- cubic CoPTe (P2₁3): PBEsol unit cell volume 191.6 Å³, number of atoms in the cell 12, volume per atom 15.97 Å³
- trigonal GeSi₇C₈ (P3m1): r2SCAN+rVV10 conventional cell volume (16 atoms) 167.8 Å³, volume per atom 10.49 Å³
- K2Zn6O7 (C2/m): r2SCAN volume of the unit cell 420.6 Å³, number of atoms in the cell 30
- hexagonal InGaTeSe (P6₃mc): r2SCAN+rVV10 volume of the unit cell (8 atoms) 238.2 Å³, volume per atom 29.78 Å³
- orthorhombic Th₂O₂NF (Pmmn): r2SCAN cell volume 184.4 Å³, number of formula units Z 2
- Ni2MoSe5 (P3m1): r2SCAN+rVV10 unit-cell volume (64 atoms) 1212 Å³, volume per atom 18.93 Å³
- K4AuI2Cl (P-1): PBEsol unit-cell volume 615.1 Å³, number of formula units Z 2
- PdNiSb (F-43m): r2SCAN+rVV10 unit cell volume 202.4 Å³, number of formula units Z 4
- hexagonal PtGa₂V₂Te₇ (P6₃/mmc): r2SCAN+D4 volume of the conventional unit cell (Z = 2) 662.2 Å³, volume per atom 27.59 Å³
- trigonal Na₂HfF₆ (sodium hexafluorohafnate(IV)) (P3̄1m): PBE0 cell volume (9 atoms) 127.2 Å³, volume per atom 14.13 Å³
- Cr3Si-type Mo₃Al: r2SCAN unit cell volume 121.0 Å³, number of atoms in the cell 8, volume per atom 15.12 Å³
- tetragonal Ba₂TiZrO₆ (P4/mmm): MACE-MPA-0 (machine-learned potential) volume of the conventional unit cell 143.1 Å³, number of atoms in the cell 10
- monoclinic Mg₄SeTe₃ (Cm): PET-OMat-S (machine-learned potential) cell volume 520.0 Å³, number of formula units Z 2
- tetragonal Na₃NbO₈ (I4̄2m): r2SCAN unit cell volume 293.0 Å³, number of atoms in the cell 24
- tetragonal AlRu₂B₂ (P4/mbm): HSE06 volume of the conventional unit cell 101.0 Å³, number of formula units Z 2
- monoclinic ZnMnTe₂ (Cm): PBE volume of the unit cell 245.4 Å³, number of atoms in the cell 8
- monoclinic BaSrGe₄Sb₄ (P2/m): SevenNet-0 (machine-learned potential) cell volume 306.2 Å³, number of formula units Z 1
- trigonal Mg₃Pb₃S₅Se (P3m1): PBEsol volume of the unit cell 263.3 Å³, number of formula units Z 1, volume per atom 21.94 Å³
- rhombohedral Cu₄Sn₂SiGeO₁₂ (R3): r2SCAN+rVV10 unit-cell volume (hexagonal axes, 60 atoms) 596.2 Å³
- hexagonal BaAuO₂ (P6₃/mmc): HSE06 unit cell volume 186.2 Å³, number of formula units Z 2
- monoclinic Ge₃SnC₄ (Pm): HSE06 unit cell volume 112.0 Å³, number of formula units Z 1, volume per atom 14.00 Å³
- monoclinic KRbLaYTe₂S₂ (P2/m): HISS conventional cell volume (Z = 1) 271.1 Å³, volume per atom 33.88 Å³
- VTiCN (R3m): LDA volume of the conventional unit cell (hexagonal axes, Z = 3) 106.3 Å³, volume per atom 8.859 Å³
- perovskite strontium tin oxide (Pnma): r2SCANh unit cell volume 262.6 Å³, number of formula units Z 4, volume per atom 13.13 Å³
- CmSe2 (Fm-3m): r2SCAN unit cell volume 327.9 Å³, number of atoms in the cell 12
- chloraluminite (AlCl₃·6H₂O): r2SCAN+rVV10 unit-cell volume (hexagonal axes, Z = 6) 1383 Å³
- ScMn2 (Fd-3m): vdW-DF-cx unit cell volume (24 atoms) 322.1 Å³
- trigonal MoCrC₂ (P3̄m1): PBEsol conventional cell volume 37.00 Å³, number of atoms in the cell 4
- monoclinic Mn₃FeB₄ (Pm): r2SCAN conventional cell volume 66.16 Å³, number of atoms in the cell 8, volume per atom 8.269 Å³
- monoclinic Al₆N₄AsP (Cm): PBEsol unit cell volume (24 atoms) 317.2 Å³
- antifluorite Mg2Ge (Fm-3m): PBE cell volume 264.8 Å³, number of atoms in the cell 12
- orthorhombic Ni₃(Se₂O₇)(SeO₄)₂ (Cmcm): r2SCAN+U+rVV10 volume of the unit cell (Z = 4) 1097 Å³, volume per atom 12.47 Å³